Reported measurements

When NdRu4As12 (filled skutterudite) is measured, the Sommerfeld coefficient is 240 mJ/(mol K²).

When FePd3 (atomically ordered alloy) is measured, the Sommerfeld coefficient is 32.68 mJ/(mol K²).

Researchers measured URh2Ge2 and found that its Sommerfeld coefficient is 305 mJ/(mol K²).

When Nb0.5Ta0.5 is measured, the Sommerfeld coefficient is 6.53 mJ/(mol K²).

When Hf (normal state, high-purity sample) is measured, the Sommerfeld coefficient is 2.15 mJ/(mol K²).

When Cr is measured, the Sommerfeld coefficient is 1.55 mJ/(mol K²).

When CeRu2Si2 (I4/mmm, polycrystal, ThCr2Si2 type, extrapolated to 0 K) is measured, the Sommerfeld coefficient is 320 mJ/(mol K²).

Researchers measured Ir (low temperature) and found that its Sommerfeld coefficient is 3.3 mJ/(mol K²).